Simulation summary

1. AlSnMn2 [P4/mmm]: LDA (remark: another spin order may be lower) magnetic moment 4.94 μB/formula unit
2. NiCl3 [R-3]: r2SCAN+rVV10 (remark: the magnetic order is undecided) magnetic moment 0.00 μB/formula unit
3. SrTaCu2As3 [P-4m2]: r2SCAN magnetic moment 0.00 μB/formula unit
4. BiSmO2S [P3m1]: r2SCAN (remark: 4f moments left out) magnetic moment 0.00 μB/formula unit
5. Pd10FeB3 [Fm-3m]: r2SCAN magnetic moment 0.00 μB/formula unit
6. Pt6Fe3Sc2Zr [C2/m]: r2SCAN (remark: another spin order may be lower) magnetic moment 7.65 μB/formula unit
7. Cu3NiCo4 [R-3m]: LDA (remark: another spin order may be lower) magnetic moment 6.46 μB/formula unit
8. Co2Cs2O3 [Pnma]: PBE+U magnetic moment 0.00 μB/formula unit
9. Ta3TeSe5 [Cm]: optB86b-vdW magnetic moment 0.00 μB/formula unit
10. NiRbPF6 [P3]: optPBE-vdW (remark: another spin order may be lower) magnetic moment 2.00 μB/formula unit
11. Co4HfAs2 [P4_2/mnm]: PBEsol (remark: other calculations of this phase find no net moment) magnetic moment 2.18 μB/formula unit
12. Zn2Au2Mn [C2/m]: r2SCAN magnetic moment 0.00 μB/formula unit
13. IrNi5 [P-62m]: HSEsol magnetic moment 4.95 μB/formula unit
14. Nb3TaN4 [P-6m2]: r2SCAN magnetic moment 0.00 μB/formula unit
15. TaMoBe4 [P-3m1]: r2SCAN magnetic moment 0.00 μB/formula unit
16. AcNaS2 [R-3m]: HSE06 magnetic moment 0.00 μB/formula unit